Calculated properties

RbIBr$_6$ (R-3m), cell parameters taken from RbICl$_6$ by r2SCAN → onset of strong absorption (10 per μm) 1.015 eV, reflectance at 589 nm 48.68 %, refractive index at 589 nm 2.226, extinction coefficient at 589 nm 2.635, refractive index at 193 nm 1.494, extinction coefficient at 193 nm 0.061
akimotoite (MgSiO3) (R-3), -3% biaxial strain in the (11-20) plane by HSE06 → onset of strong absorption (10 per μm) 9.447 eV, reflectance at 589 nm 6.103 %, refractive index at 589 nm 1.656, extinction coefficient at 589 nm 0.000, refractive index at 193 nm 1.759, extinction coefficient at 193 nm 0.000; vs experiment: unstrained MgSiO3 (enstatite): refractive index 1.65 (approximate average index)
Sr$_3$Al$_3$Ge$_2$NbO$_{14}$ (P321) by r2SCAN → onset of strong absorption (10 per μm) 4.494 eV, reflectance at 589 nm 9.161 %, refractive index at 589 nm 1.868, extinction coefficient at 589 nm 0.000, refractive index at 193 nm 1.954, extinction coefficient at 193 nm 0.550
chalcopyrite-type CuPN$_2$ by LDA → onset of strong absorption (10 per μm) 3.183 eV, reflectance at 589 nm 22.57 %, refractive index at 589 nm 2.810, extinction coefficient at 589 nm 0.003, refractive index at 193 nm 2.232, extinction coefficient at 193 nm 0.989
LiSbS2 (Pnma) by r2SCAN+D3(BJ) → onset of strong absorption (10 per μm) 2.389 eV, reflectance at 589 nm 30.58 %, refractive index at 589 nm 3.471, extinction coefficient at 589 nm 0.096, refractive index at 193 nm 1.448, extinction coefficient at 193 nm 1.718
KBa2O6Br (R-3), on the lattice of KBa2O6I by r2SCAN → onset of strong absorption (10 per μm) 3.352 eV, reflectance at 589 nm 11.54 %, refractive index at 589 nm 2.029, extinction coefficient at 589 nm 0.011, refractive index at 193 nm 2.427, extinction coefficient at 193 nm 0.329
AlGeP (P3m1) by B1WC → onset of strong absorption (10 per μm) 2.900 eV, reflectance at 589 nm 29.57 %, refractive index at 589 nm 3.368, extinction coefficient at 589 nm 0.223, refractive index at 193 nm 1.769, extinction coefficient at 193 nm 3.071
Zr2HfS2Se4 (P3m1), +1.5% biaxial strain in the (0001) plane, other dimensions held by PBEsol0 → onset of strong absorption (10 per μm) 2.707 eV, reflectance at 589 nm 27.51 %, refractive index at 589 nm 3.206, extinction coefficient at 589 nm 0.000, refractive index at 193 nm 2.601, extinction coefficient at 193 nm 1.767
GeSeS (Pmmn), 4/4 SL by HSE06+D3(BJ) → onset of strong absorption (10 per μm) 3.679 eV, reflectance at 589 nm 21.32 %, refractive index at 589 nm 2.713, extinction coefficient at 589 nm 0.075, refractive index at 193 nm 2.380, extinction coefficient at 193 nm 2.056
alpha-TeO$_2$, +3% biaxial (001) strain at constant perpendicular cell length by PBEsol → onset of strong absorption (10 per μm) 3.057 eV, reflectance at 589 nm 21.71 %, refractive index at 589 nm 2.745, extinction coefficient at 589 nm 0.000, refractive index at 193 nm 1.949, extinction coefficient at 193 nm 1.590; vs experiment: unstrained TeO2 (P41212): refractive index 2.37 (single crystal)
Ag2SiTeSe2 (Cmc21) by LAK → onset of strong absorption (10 per μm) 2.206 eV, reflectance at 589 nm 29.15 %, refractive index at 589 nm 3.317, extinction coefficient at 589 nm 0.298, refractive index at 193 nm 1.987, extinction coefficient at 193 nm 1.639
Sr$_2$SnO$_4$ (P4$_2$/ncm), uniaxial strain ε = -0.5% along [001] by r2SCAN → onset of strong absorption (10 per μm) 4.763 eV, reflectance at 589 nm 10.23 %, refractive index at 589 nm 1.941, extinction coefficient at 589 nm 0.000, refractive index at 193 nm 2.449, extinction coefficient at 193 nm 0.571
SnCdSe$_2$ (Pmmn) by r2SCAN → onset of strong absorption (10 per μm) 1.464 eV, reflectance at 589 nm 45.04 %, refractive index at 589 nm 3.960, refractive index at 193 nm 1.638, extinction coefficient at 193 nm 2.007
ordered Ba$_{0.25}$Sr$_{0.75}$O$_2$ (Pmm2), applied [001]–[100] shear of +3.38% by TPSS → onset of strong absorption (10 per μm) 6.177 eV, reflectance at 589 nm 7.644 %, refractive index at 589 nm 1.764, extinction coefficient at 589 nm 0.000, refractive index at 193 nm 2.144, extinction coefficient at 193 nm 0.204
beta-MoSi2 (P6222), -1.5% uniaxial strain along [11-20] by mTASK → onset of strong absorption (10 per μm) 1.569 eV, reflectance at 589 nm 52.47 %, refractive index at 589 nm 5.827, extinction coefficient at 589 nm 1.560, refractive index at 193 nm 3.134, extinction coefficient at 193 nm 3.444; vs experiment: unstrained MoSi2 (C11b, I4/mmm): refractive index 2.282 (single crystal, at 288.3 nm, along c, ellipsometry)
AgGaSO (Pc), P1 order with 50% unlike pairs by evGW@r2SCAN → onset of strong absorption (10 per μm) 3.550 eV, reflectance at 589 nm 16.72 %, refractive index at 589 nm 2.383, refractive index at 193 nm 2.529, extinction coefficient at 193 nm 1.061
LuBiSi$_2$O$_7$ (C2) by r2SCAN → onset of strong absorption (10 per μm) 4.970 eV, reflectance at 589 nm 10.35 %, refractive index at 589 nm 1.948, extinction coefficient at 589 nm 0.000, refractive index at 193 nm 2.386, extinction coefficient at 193 nm 0.772
LiNbO3-type ZnGeO$_3$ (R3c), -2.4% biaxial (11-20) strain at constant perpendicular cell length by HSE06 → onset of strong absorption (10 per μm) 5.684 eV, reflectance at 589 nm 9.975 %, refractive index at 589 nm 1.923, extinction coefficient at 589 nm 0.000, refractive index at 193 nm 2.176, extinction coefficient at 193 nm 0.234
CdO (Fm-3m) by r2SCAN+rVV10 → onset of strong absorption (10 per μm) 2.323 eV, reflectance at 589 nm 19.64 %, refractive index at 589 nm 2.525, extinction coefficient at 589 nm 0.378, refractive index at 193 nm 1.960, extinction coefficient at 193 nm 0.670; vs experiment: refractive index 2.49 (NaCl type, average over various wavelengths)
Sr$_2$ZnF$_6$ (I4/mmm) by HSE06 → onset of strong absorption (10 per μm) 8.265 eV, reflectance at 589 nm 3.537 %, refractive index at 589 nm 1.463, extinction coefficient at 589 nm 0.000, refractive index at 193 nm 1.553, extinction coefficient at 193 nm 0.000